Computed values

monoclinic BiAlCl6 [P21/c, no. 14] by r2SCAN+rVV10 -> r.m.s. amplitude of vibration of chlorine parallel to the a axis at 298 K 0.189 Å, Cl rms displacement from equilibrium along b, ⟨u_b²⟩^(1/2), at 298 K 0.164 Å, r.m.s. amplitude of thermal vibration of Cl along the c-axis at T = 298 K 0.205 Å
NaBa4Re3O12 [Im-3m] by DFT (r2SCAN) -> energy separation between the two highest valence bands 0.00 eV
Mg3V2O8 [Cmce], neutral O vacancy by DFT (PBEsol) -> total magnetic moment change ΔM upon vacancy formation 0.00 Bohr magnetons
monoclinic BaMg3TiN4 [Cm, no. 8], N vacancy (V_{N}), at (0.62, 0, 0.37) on Wyckoff site 2a, growth optimized to form this defect by r2SCAN with HSE06 band edges (remark: further charges may be stable) -> formation energy for EF in the middle of the band gap 0.79 eV
monoclinic SbAtBr2 [C2/m, no. 12] by r2SCAN+rVV10 shifted to the HSE06 gap -> n(0) 2.67, high-frequency dielectric constant ε∞ 7.11, refractive index n (λ = 589 nm) 3.11, static electronic birefringence 0.332, refractive-index anisotropy at 589 nm 0.633, photon energy hν at the 1 per micron onset of direct absorption 2.27 eV
TiAu2 [I4/mmm] by DFT (r2SCAN) -> N(EF) with SOC 0.44 per eV per atom
α-Bi2O3 [P21/c, no. 14], at p = 5 GPa by DFT (LDA) -> calculated energy gap 2.1 eV; vs experimental value: Bi2O3 (P21/c) at ambient pressure: band gap = 2.8 eV (approximate)
monoclinic InAgTeSe [P2/m, no. 10] by DFT (PBEsol) -> average DOS within approximately ±0.2 eV of the Fermi level 0.236 states/eV per atom
ilmenite-type TlSbO3 by r2SCAN+rVV10 -> rms atomic displacement of thallium per Cartesian direction at 0 K 0.040 Å, rms atomic displacement of antimony per Cartesian direction at 0 K 0.033 Å, rms atomic displacement of oxygen per Cartesian direction at 0 K 0.058 Å
TiVSi [P4/nmm], +1% uniaxial strain along [100] by AM05 -> mean atomic volume 14 A^3/atom
orthorhombic GaTaO4 [Pnc2, no. 30] by hybrid DFT (HSE06) -> mean atomic volume 11 A^3/atom
tetragonal Li2CoN [P4/mmm, no. 123] by DFT (r2SCAN) -> mean atomic volume 14 A^3/atom
monoclinic Pd8Cu2Te [C2/m, no. 12] by DFT (r2SCAN) -> N(EF) with SOC 0.51 per eV per atom
ordered Hf0.5Zr0.5O2 [Pc, no. 7], vacancy-La pair (V_{O}–La_{Hf}), ordered alloy by hybrid DFT (HSE06) -> E(2+/1+) - E_VBM 0.46 eV, E_CBM - E(2+/1+) 5.12 eV, E(1+/0) - E_VBM 3.91 eV, E_CBM - E(1+/0) 1.67 eV, E(0/1-) - E_VBM 4.52 eV, E_CBM - E(0/1-) 1.06 eV
BaRuO4 [P21/c] by DFT (r2SCAN) -> nearest-neighbour Ru–O distance 1.76 Å, nearest-neighbour Ba–O distance 2.72 Å
monoclinic Sr2PdSn2O8 [C2/m, no. 12] by DFT (r2SCAN) -> r.m.s. amplitude of vibration of strontium parallel to the a axis at 298 K 0.078 Å, Sr rms displacement from equilibrium along b, ⟨u_b²⟩^(1/2), at 298 K 0.081 Å, r.m.s. amplitude of thermal vibration of Sr along the c-axis at T = 298 K 0.089 Å, r.m.s. amplitude of vibration of palladium parallel to the a axis at 298 K 0.066 Å, Pd rms displacement from equilibrium along b, ⟨u_b²⟩^(1/2), at 298 K 0.063 Å, r.m.s. amplitude of thermal vibration of Pd along the c-axis at T = 298 K 0.055 Å
Fe2Ni6Cu [C2/m] by DFT (r2SCAN) -> volume dependence of the magnetic moment, ∂ln m/∂ln V 0.52, bulk modulus under hydrostatic loading 203 GPa
monoclinic Na2CaUCl8 [P2/m, no. 10] by r2SCAN+U -> average partial charge on sodium by Bader partitioning 0.89 e, average partial charge on calcium by Bader partitioning 1.61 e, average partial charge on uranium by Bader partitioning 2.46 e, average partial charge on chlorine by Bader partitioning -0.73 e
ScGaH4F2 [I4/mmm] by EV93 (remark: doubtful) -> mh* (harmonic average over directions) 0.596 m₀
BaPt4In6 [P-6m2] by DFT (r2SCAN) -> N(EF) with SOC 0.34 per eV per atom
orthorhombic Pb2SnS3(010) surface [Pmmn, no. 59], 6.2-Å-thick slab by DFT (PBEsol) -> surface ionization potential 3.7 eV
monoclinic Sn2SiSe3S [Cm, no. 8] by RPA@r2SCAN -> ΔHf -0.5 eV per atom
monoclinic In2Sn3Br8 [C2/m, no. 12] by r2SCAN+rVV10 -> principal EFG component Vzz at the In site -2.56 ×10²¹ V/m², indium electric field gradient (EFG) asymmetry parameter 0.67, magnitude of e²qQ/h at the In site 47.7 MHz, position of the highest-frequency peak in the indium NQR spectrum 7.65 MHz
orthorhombic W2RhIr5 [Amm2, no. 38] by DFT (r2SCAN) -> ΔHf -0.4 eV per atom
trigonal VCr3Ga2C2 [P3m1, no. 156] by DFT (r2SCAN) -> electron occupation of the 4p subshell per gallium atom 2.2, occupied Ga 4p band centre relative to EF -3.77 eV, electron occupation of the 2p subshell per carbon atom 3.2, occupied C 2p band centre relative to EF -4.87 eV
tetragonal TiPdPtGa [I-4m2, no. 119] by DFT (r2SCAN) -> ωp 2.12 eV, r.m.s. Fermi speed 2.99 ×10⁵ m/s, resistivity–mean free path product (ρλ) 34.8 ×10⁻¹⁶ Ω m², lowest plasma frequency ωp 1.81 eV, highest plasma frequency ωp in any direction 2.26 eV, ρλ product along the best axis 31.4 ×10⁻¹⁶ Ω m²
tetragonal EuOs2P2 [I4/mmm, no. 139] by DFT (r2SCAN) -> mean atomic volume 18 A^3/atom
junction between La0.5Y0.5Sc0.75In0.25O3 and La0.5Y0.5Al0.5Sc0.5O3 grown on SrTiO3(001) by a dielectric-dependent hybrid+SOC (remark: this method failed a lab check: barrier for electrons) -> Ec(La0.5Y0.5Al0.5Sc0.5O3) - Ec(La0.5Y0.5Sc0.75In0.25O3) -0.136 eV
rhombohedral Ni2CoTeO6 [R3, no. 146] by r2SCAN+U -> magnetic moment 0.0 μ_B/atom
orthorhombic CaRhBi [Pnma, no. 62] by DFT (r2SCAN) -> small-sphere absorption in water over the 400–700 nm range 21 μm²/μm³, small-sphere absorption in water over the 700–1350 nm range 9.4 μm²/μm³
monoclinic Tl3Ce2PaS6 [C2/m, no. 12] by r2SCAN+rVV10 -> ΔHf -1.5 eV per atom
tetragonal Ta5AlB2 [I4/mcm, no. 140] by DFT (r2SCAN) -> imaginary dielectric function ε2 (interband only) at 3 eV 14, imaginary dielectric function ε2 (interband only) at 5 eV 11